DFT results

r2SCAN run on Mg2Ag5Al3 (C2/m) finished: reflectance at a wavelength of 450 nm = 71 %, reflectance at a wavelength of 550 nm = 69 %, reflectance at a wavelength of 633 nm = 68 %, reflectance at a wavelength of 650 nm = 68 %
r2SCAN run on intermetallic HfTi2Pd (P4mm, tetragonal) finished: reflectance at a wavelength of 450 nm = 49 %, reflectance at a wavelength of 550 nm = 56 %, reflectance at a wavelength of 633 nm = 62 %, reflectance at a wavelength of 650 nm = 63 %
r2SCAN run on UCo5 (R-3m) finished: reflectance at a wavelength of 450 nm = 57 %, reflectance at a wavelength of 550 nm = 59 %, reflectance at a wavelength of 633 nm = 60 %, reflectance at a wavelength of 650 nm = 61 %
r2SCAN run on intermetallic Mg3Ni2CuIn3 (P-62m, hexagonal) finished: reflectance at a wavelength of 450 nm = 63 %, reflectance at a wavelength of 550 nm = 59 %, reflectance at a wavelength of 633 nm = 57 %, reflectance at a wavelength of 650 nm = 56 %